hybrid DFT (HSE06) run on FrScSe2 [P63/mmc], (11-20) surface, 8.0 Å film finished: mean nearest-neighbor separation = 2.853 Å, separation of the film's two opposite outermost atomic planes = 7.578 Å, shortest nearest-neighbor distance = 2.556 Å
HSE06+D3 run on ZrS2I2 [#2], 2D form, 1-layer slab finished: mean nearest-neighbor separation = 2.511 Å, thickness t measured between outermost atomic centres = 3.953 Å, lattice constant a = 7.299 Å, cell parameter along the b axis = 12.37 Å
DFT-PBEsol run on RbF [#225], fixed CsF cell finished: mean nearest-neighbor separation = 2.974 Å, average nearest-neighbor distance at the 6-coordinate Rb site = 2.974 Å
r²SCAN+D3(BJ) run on V4SSe6Te [#8], fixed Mo4SSe6Te cell finished: mean nearest-neighbor separation = 2.464 Å, average nearest-neighbor distance at the 6-coordinate V site = 2.495 Å
DFT-PBEsol run on Mn2CuCd [#216], fixed Mn2CuIn cell finished: mean nearest-neighbor separation = 2.643 Å, average nearest-neighbor distance at the 8-coordinate Cd site = 2.643 Å
DFT (r2SCAN) run on Cd3Zn3S5Se [#156], fixed Mg3Zn3S5Se cell finished: mean nearest-neighbor separation = 2.363 Å, average nearest-neighbor distance at the 4-coordinate Cd site = 2.477 Å
hybrid DFT (HSE06) run on LaAgOSe [#129], (100) surface plane, t_film = 6.1 Å finished: mean nearest-neighbor separation = 2.462 Å, separation of the film's two opposite outermost atomic planes = 4.330 Å, shortest nearest-neighbor distance = 2.225 Å
DFT (r2SCAN) run on Sc2FeGa4Sn2 [#139], biaxially strained by +1.5% in the (001) plane, cell otherwise fixed finished: mean nearest-neighbor separation = 2.673 Å, shortest Ga–neighbor distance in the first coordination shell = 2.480 Å, maximum first-shell bond length around gallium = 3.056 Å
r²SCAN+D3(BJ) run on TiSn3Se8 [P2/m], +3.6% uniaxial strain along [100], other dimensions held finished: mean nearest-neighbor separation = 2.664 Å, shortest Se–neighbor distance in the first coordination shell = 2.591 Å, maximum first-shell bond length around selenium = 2.791 Å
DFT (r2SCAN) run on CaAlPO [#186], fixed CaAlAsO cell finished: mean nearest-neighbor separation = 2.078 Å, average nearest-neighbor distance at the 3-coordinate P site = 2.407 Å
DFT (r2SCAN) run on Ba4Zn2SbAsBi2 [Cm], on the lattice of Sr4Zn2SbAsBi2 finished: mean nearest-neighbor separation = 2.858 Å, average distance from the Ba site to its first coordination shell = 3.581 Å
DFT (r2SCAN) run on Pb2SnTiO6 [#225], biaxially strained by +2.25% in the (001) plane, cell otherwise fixed finished: mean nearest-neighbor separation = 2.169 Å, shortest O–neighbor distance in the first coordination shell = 1.956 Å, maximum first-shell bond length around oxygen = 2.094 Å
DFT (r2SCAN) run on VCr3 [Cmcm], (010) surface, 8.0 Å film finished: mean nearest-neighbor separation = 2.404 Å, separation of the film's two opposite outermost atomic planes = 6.064 Å, shortest nearest-neighbor distance = 2.377 Å
DFT (r2SCAN) run on Y4Zn3Ga [#166], +3.6% [1-100] uniaxial strain, lateral dimensions fixed finished: mean nearest-neighbor separation = 3.065 Å, shortest Ga–neighbor distance in the first coordination shell = 3.090 Å, maximum first-shell bond length around gallium = 3.187 Å
DFT (r2SCAN) run on Sn5S4Se [#139], fixed Pb5S4Se cell finished: mean nearest-neighbor separation = 2.759 Å, average nearest-neighbor distance at the 6-coordinate Sn site = 3.009 Å
r²SCAN+D3(BJ) run on H2InCl5 [#1], fixed H2GaCl5 cell finished: mean nearest-neighbor separation = 1.768 Å, average nearest-neighbor distance at the 4-coordinate In site = 2.398 Å
DFT (r2SCAN) run on ZrTiN2 [#12], (010) surface plane, t_film = 6.2 Å finished: mean nearest-neighbor separation = 2.047 Å, separation of the film's two opposite outermost atomic planes = 4.691 Å, shortest nearest-neighbor distance = 1.944 Å
DFT (r2SCAN) run on Ta2WN3 [#174], fixed Ta2NbN3 cell finished: mean nearest-neighbor separation = 2.082 Å, average nearest-neighbor distance at the 6-coordinate W site = 2.167 Å
DFT (r2SCAN) run on Sn6S2SeTe3 [#12], fixed Pb6S2SeTe3 cell finished: mean nearest-neighbor separation = 2.919 Å, average nearest-neighbor distance at the 6-coordinate Sn site = 3.150 Å
DFT (r2SCAN) run on MnOs6Ga [#187], fixed MnNi6Ga cell finished: mean nearest-neighbor separation = 2.472 Å, average nearest-neighbor distance at the 12-coordinate Os site = 2.512 Å
DFT (r2SCAN) run on AgLaPt2Al2 [#164], fixed MgLaPt2Al2 cell finished: mean nearest-neighbor separation = 2.710 Å, average nearest-neighbor distance at the 12-coordinate Ag site = 2.860 Å